DFT results

When NiMg$_{3}$Si$_{3}$ (No. 12) is calculated with DFT-r2SCAN, the field gradient Vzz (Ni) is 1.95 ×10²¹ V/m², the field gradient's asymmetry (Ni) is 0.27, the quadrupole coupling size (Ni) is 7.63 MHz and the highest NQR line (Ni) is 3.86 MHz.
We ran MS1 on FePtNi (I4mm) (+2.4% biaxial strain in the (110) plane) and found that its volume is 12.7 Å³ per atom.
We ran r2SCAN+U+rVV10 on CrAg$_{5}$Br$_{8}$ (No. 65) and found that its magnetisation is 0.096 T.
When C$_{13}$H$_{8}$Br$_{3}$CuN$_{2}$O (No. 7) is calculated with r2SCAN+rVV10, the energy above hull is 287 meV/atom, the cohesive energy is 5.07 eV/atom and the density is 2.53 g/cm³.
We ran DFT-r2SCAN on B19 IrW and found that its bulk modulus is 359 GPa.
When RuFe$_{2}$Cr (No. 123) is calculated with DFT-r2SCAN, the electrons per atom (filled shells, Cr 3d) is 5.0, the band centre from the Fermi level (filled shells, Cr 3d) is -2.45 eV, the electrons per atom (filled shells, Fe 3d) is 6.6, the band centre from the Fermi level (filled shells, Fe 3d) is -2.93 eV, the electrons per atom (filled shells, Ru 4d) is 7.5 and the band centre from the Fermi level (filled shells, Ru 4d) is -2.64 eV.
When AgAsTeO$_{6}$ (No. 163) is calculated with DFT-r2SCAN, the elastic constant (C11) is 256 GPa, the elastic constant (C12) is 127 GPa, the elastic constant (C13) is 45.2 GPa, the elastic constant (C33) is 74.5 GPa, the elastic constant (C44) is 12.8 GPa and the elastic constant (C15) is 3.1 GPa.
When KO$_{8}$ (No. 1) is calculated with r2SCAN+rVV10, the field gradient Vzz (K) is 1.64 ×10²¹ V/m², the field gradient's asymmetry (K) is 0.75, the quadrupole coupling size (K) is 2.39 MHz and the highest NQR line (K) is 1.30 MHz.
When Nb$_{2}$BN (No. 63) is calculated with r2SCAN with the coupling to phonons, the Sommerfeld coefficient γ in r2SCAN is 4.22 mJ/(mol K²).
When Al$_{2}$PtRhCo$_{2}$Mn$_{2}$ (No. 115) is calculated with r2SCAN + SOC, the spin magnetisation is 1.05 T.
We ran DFT-r2SCAN on Ni5Pt4Au (P4/mmm) and found that its nearest neighbours (Ni–Pt) is 2.60 Å and its nearest neighbours (Ni–Au) is 2.70 Å.
We ran DFT-r2SCAN on Ru-99 Mossbauer data on AlGa$_{2}$RuSc$_{3}$Ge$_{2}$ (No. 38) and found that its isomer shift against Ru metal (Ru) is -0.26 mm/s, its quadrupole coupling (Ru) is 0.16 mm/s, its field gradient Vzz (Ru) is 2.08 ×10²¹ V/m² and its field gradient's asymmetry (Ru) is 0.94.
We ran DFT-r2SCAN on FeLa (No. 166) (remark: doubtful: it relaxed to a cell whose proportions differ from the given one's by over 8%) and found that its net moment is 0.93 μB per atom.
We ran DFT-r2SCAN on Ga5Sb3N5As3 (Pm) and found that its density of states within about 0.4 eV of the Fermi level is 0.180 states/eV per atom.
We ran r2SCAN+rVV10 on BiSbF (No. 12) and found that its density is 7.85 g/cm³, its energy above competing phases is 39 meV/atom, its cohesive energy is 3.23 eV/atom and its states at Fermi level is 0.07 per eV per atom.
When Al$_{3}$Ca$_{2}$Ge (No. 166) is calculated with r2SCAN+rVV10, the bulk modulus is 63 GPa.
When Ga$_{2}$Ir$_{2}$CoCrTi$_{2}$ (No. 115) is calculated with DFT-r2SCAN, the net moment is 0.12 μB per atom.
We ran HSE06 + SOC on mobile electrons in RhAsS$_{4}$ (No. 12) and found that its Seebeck coefficient at 600 K (doping 1e+18 per cm³) is -649 μV/K, its Seebeck coefficient at 600 K (doping 1e+19 per cm³) is -452 μV/K, its Seebeck coefficient at 600 K (doping 1e+20 per cm³) is -273 μV/K and its Seebeck coefficient at 600 K (doping 1e+21 per cm³) is -148 μV/K.
When UPa$_{2}$Rb$_{3}$Se$_{6}$ (No. 12) is calculated with r2SCAN+rVV10, the states at Fermi level with spin-orbit coupling is 0.67 per eV per atom.
When PtLi$_{2}$I$_{6}$ (No. 148) is calculated with r2SCAN+rVV10, the energy of formation is -0.72 eV per atom.
When K2TiBr4Cl2 (C2/m) is calculated with r2SCAN+rVV10, the volume is 28.4 Å³ per atom.
When YInTe$_{2}$ (No. 160) (cell parameters taken from InBiTe$_{2}$) is calculated with MACE-MPA-0 (machine-learned potential) (remark: without LO-TO splitting), the top optical phonon is 161 cm⁻¹.
When WMoSe2S2 (P-3m1) is calculated with r2SCAN+rVV10 (remark: without LO-TO splitting), the top optical phonon is 431 cm⁻¹.
When BaCaCdSb2 (Cmc21) is calculated with r2SCAN+rVV10, the vibrational free energy (50 K) is 19 meV/atom, the vibrational free energy (100 K) is 12 meV/atom, the vibrational free energy (200 K) is -17 meV/atom, the vibrational free energy (298 K) is -57 meV/atom, the vibrational free energy (600 K) is -226 meV/atom and the vibrational free energy (1000 K) is -509 meV/atom.